Computed values

When a film of Ho(10-10) on BaWO4(001) is calculated with r2SCAN+rVV10 (remark: this method failed a lab check: work of separation), the work of separation is 1.46 J/m².

We ran r2SCAN+rVV10 on a film of NaCl(110) on Bi2MgO6(110) and found that its work of separation is 0.674 J/m², its shortest distance across is 2.37 Å and its interface dipole is -1.28 eV.

We ran r2SCAN+rVV10 on a film of hexagonal MoTe2(0001) on InBr(010), fit 2 and found that its work of separation is 0.336 J/m², its shortest distance across is 3.61 Å and its interface dipole is 0.0395 eV.

We ran r2SCAN+rVV10 on Pnma LaGaO3(100) on Fd-3m Ge(110) and found that its work of separation is 1.49 J/m², its shortest distance across is 1.95 Å and its interface dipole is -2.02 eV.

We ran r2SCAN+rVV10 on Pm-3m ScPd3(100) on C2/c Rb2PaF7(11-1) (remark: this method failed a lab check: work of separation) and found that its work of separation is 0.801 J/m².

When a film of BaO(100) on ZnSe(100), fit 2 is calculated with r2SCAN+rVV10, the work of separation is 1.12 J/m², the shortest distance across is 1.93 Å and the interface dipole is -2.48 eV.

We ran r2SCAN+rVV10 on a film of ZnGa2Se4(001) on tetragonal ZrO2(001) and found that its work of separation is 0.73 J/m², its shortest distance across is 1.90 Å and its interface dipole is 1.18 eV.

We ran r2SCAN+rVV10 on a film of HoTl(110) on Pd2Si(11-21) and found that its work of separation is 2.46 J/m², its shortest distance across is 2.69 Å and its contact potential is -1.30 eV.

We ran r2SCAN+rVV10 on a film of NbRu(101) on Tl(0001) and found that its work of separation is 2.02 J/m², its shortest distance across is 2.78 Å and its contact potential is 0.711 eV.

When a film of Cu2SiS3(010) on CuGaS2(110) is calculated with r2SCAN+rVV10, the work of separation is 1.39 J/m², the shortest distance across is 2.21 Å and the interface dipole is 0.417 eV.

We ran r2SCAN+rVV10 on a film of CaZrO3(100) on BP(110) and found that its work of separation is 1.82 J/m², its shortest distance across is 1.46 Å and its interface dipole is -2.02 eV.

When a film of Cu6Sn5(110) on Al(100) is calculated with r2SCAN+rVV10, the work of separation is 2.11 J/m², the shortest distance across is 2.46 Å and the contact potential is 0.13 eV.

We ran r2SCAN+rVV10 on a film of HfSi2(010) on LaZn5(10-10), fit 2 and found that its work of separation is 2.56 J/m², its shortest distance across is 2.33 Å and its contact potential is 0.0203 eV.

When a film of CuMnAs(100) on SiB3(110) is calculated with r2SCAN+rVV10 (remark: this method failed a lab check: work of separation), the work of separation is 2.16 J/m².

When a film of Rh(100) on hexagonal La(0001) is calculated with r2SCAN+rVV10, the work of separation is 4.48 J/m², the shortest distance across is 2.48 Å and the contact potential is 1.77 eV.

When a film of LaS(100) on tetragonal MoO2(100) is calculated with r2SCAN+rVV10, the work of separation is 1.93 J/m², the shortest distance across is 2.17 Å and the contact potential is -4.14 eV.

When P-62m TaN(10-11) on I41/a NbO2(100) is calculated with r2SCAN+rVV10 (remark: this method failed a lab check: work of separation), the work of separation is 2.02 J/m².

When a film of BaNbO3(100) on K(100) is calculated with r2SCAN+rVV10, the work of separation is 0.84 J/m², the shortest distance across is 2.71 Å and the contact potential is 0.38 eV.

When B2O3(01−11) (trigonal boria type) with a Sb(0001) overlayer is calculated with r2SCAN+rVV10 (remark: this method failed a lab check: a work of adhesion's change between two substrates), the work of separation is 0.18 J/m², the work of adhesion (at most twice the metal's surface energy) is 0.18 J/m² and the contact angle is 114 degrees.

When a film of Rh(100) on WO3(001) is calculated with r2SCAN+rVV10 (remark: this method failed a lab check: work of separation), the work of separation is 1.06 J/m².

When a film of SiB3(110) on SiS2(010) is calculated with r2SCAN+rVV10, the work of separation is 1.05 J/m², the shortest distance across is 1.89 Å and the interface dipole is 0.169 eV.

When I41md NbP(101) on Pbcn W2C(111) is calculated with r2SCAN+rVV10, the work of separation is 4.08 J/m², the shortest distance across is 2.34 Å and the contact potential is 1.15 eV.

We ran r2SCAN+rVV10 on a film of MnIr(110) on In(110) and found that its work of separation is 2.92 J/m², its shortest distance across is 2.69 Å and its contact potential is 0.76 eV.

We ran r2SCAN+rVV10 on a film of SrAgP(10-14) on Cu2O(110) and found that its work of separation is 1.99 J/m², its shortest distance across is 2.15 Å and its interface dipole is -1.54 eV.

We ran r2SCAN+rVV10 on double-layer Nb3Br8 and found that its work of separation is 0.223 J/m², its shear stiffness is 8.5 GPa/nm and its gap between the layers' outermost nuclei is 3.206 Å.

We ran r2SCAN+rVV10 on I4/m Zr5Te4(110) on Fm-3m SrSe(100) (remark: this method failed a lab check: work of separation) and found that its work of separation is 0.48 J/m².

We ran r2SCAN+rVV10 on a film of Na3Sb(0001) on RbLaO2(10-14) and found that its work of separation is 0.497 J/m², its shortest distance across is 2.23 Å and its interface dipole is 0.743 eV.

We ran r2SCAN+rVV10 on a film of SiGe(110) on MgSiN2(100) and found that its work of separation is 1.96 J/m², its shortest distance across is 1.75 Å and its interface dipole is 1.49 eV.

We ran r2SCAN+rVV10 on Pm-3m Ni3Ge(100) on I-42m Cu2CdGeSe4(001) (remark: this method failed a lab check: work of separation) and found that its work of separation is 2.86 J/m².

When a film of PtSi(101) on Lu2O3(110) is calculated with r2SCAN+rVV10 (remark: this method failed a lab check: work of separation), the work of separation is 1.38 J/m².

When a film of Nb3Si2(111) on Sb2Te2Se(0001) is calculated with r2SCAN+rVV10 (remark: this method failed a lab check: work of separation), the work of separation is 2.01 J/m².

We ran r2SCAN+rVV10 on a film of RbAlF4(001) on BeS(110) and found that its work of separation is 0.15 J/m², its shortest distance across is 3.42 Å and its interface dipole is -0.51 eV.